DFT results

Crystal & Symmetry & Functional & Remark & Result \\
\hline
Pt2Se3 & C2/m & DFT-r2SCAN & - & unit cell volume (20 atoms) 430.0 Å³; volume per atom 21.50 Å³ \\
CdAuKS2 & P2/c & DFT-PBEsol & - & unit cell volume (10 atoms) 253.4 Å³ \\
BeCoB & P3_212 & DFT-r2SCAN & - & unit cell volume 67.23 Å³; number of atoms in the cell 9 \\
NbCrO4 & I-4m2 & DFT-r2SCAN & - & unit cell volume (Z = 2) 143.9 Å³ \\
C2H6Cl5TaTe & Cmc2_1 & SevenNet-0+D3(BJ) (machine-learned potential) & - & unit cell volume 1047 Å³; number of formula units Z 4 \\
Pt & R-3m & DFT-r2SCAN & - & unit cell volume (hexagonal axes, 9 atoms) 138.2 Å³ \\
rock-salt PuSe & - & rVV10 & - & unit cell volume 210.6 Å³; number of atoms in the cell 8 \\
RbKMgGeO4 & I-4 & DFT-r2SCAN & - & unit cell volume (16 atoms) 259.0 Å³ \\
CrFe4Si3 & Im-3m & DFT-PBE & - & unit cell volume 171.2 Å³; number of atoms in the cell 16; volume per atom 10.70 Å³ \\
PtSbI & P4_2/mmc & r2SCAN+rVV10 & - & unit cell volume (12 atoms) 354.7 Å³; volume per atom 29.56 Å³ \\
Sn4Zn3PdBa2 & P-4m2 & DFT-r2SCAN & - & unit cell volume (Z = 1) 253.3 Å³ \\
URb2O4 & I4/mmm & r2SCAN+U & - & unit cell volume 265.7 Å³; number of atoms in the cell 14 \\
GaZn2W & P4/mmm & HSE12s+SOC & - & unit cell volume (4 atoms) 58.19 Å³ \\
Al2AgNi3 & P4/mmm & TM & - & unit cell volume 73.67 Å³; number of formula units Z 1; volume per atom 12.28 Å³ \\
alpha-AlNaO2 & - & DFT-PBE & - & unit cell volume (hexagonal axes) 117.0 Å³; number of atoms in the cell 12 \\
CaCuZn & Imma & DFT (LDA) & - & unit cell volume (12 atoms) 205.2 Å³; volume per atom 17.10 Å³ \\
LiP & P2_1/c & DFT-PBE & - & unit cell volume 250.9 Å³; number of atoms in the cell 16 \\
SnRe2W2Ta5 & R-3m & DFT-r2SCAN & - & unit cell volume (hexagonal axes, Z = 3) 510.3 Å³ \\
In5Pd4Co & P4/mmm & SevenNet-l3i5 (machine-learned potential) & - & unit cell volume (Z = 1) 176.5 Å³ \\
NaSrSb & P63/mmc & DFT-r2SCAN & - & unit cell volume 187.8 Å³; number of atoms in the cell 6 \\
AlGa3Ca2 & Cm & DFT (LDA) & - & unit cell volume 240.3 Å³; number of atoms in the cell 12 \\
Ti5Li3 & P4/mmm & DFT-r2SCAN & - & unit cell volume 145.5 Å³; number of formula units Z 1 \\
Al5AsSb4 & R3m & DFT-PBEsol & - & unit cell volume (hexagonal axes, 30 atoms) 840.6 Å³ \\
Al2AgOCl5 & Pbca & DFT-r2SCAN & - & unit cell volume 1821 Å³; number of formula units Z 8; volume per atom 25.29 Å³ \\
MoWS2Se2 & P3m1 & GFN1-xTB (tight binding) & - & unit cell volume 108.7 Å³; number of atoms in the cell 6 \\
B20 CoSi & P2_13 & DFT-PBE & - & unit cell volume 86.94 Å³; number of atoms in the cell 8; volume per atom 10.87 Å³ \\
Ca2S2O4 & Pbcm & DFT-r2SCAN & - & unit cell volume (Z = 4) 505.6 Å³ \\
Hf3Al5 & Pmmm & DFT-r2SCAN & - & unit cell volume 142.6 Å³; number of atoms in the cell 8 \\
L12 LaPb3 & Pm-3m & revPBE & - & unit cell volume 129.7 Å³; number of formula units Z 1 \\
Li6NI3 & P-3m1 & MACE-MPA-0 (machine-learned potential) & - & unit cell volume 203.9 Å³; number of formula units Z 1 \\
Ti2PdNi & Pm & EAM (force field) & doubtful & unit cell volume 62.44 Å³; number of formula units Z 1; volume per atom 15.61 Å³ \\
LaRuCoB2 & I-4m2 & DFT-r2SCAN & - & unit cell volume 145.8 Å³; number of atoms in the cell 10 \\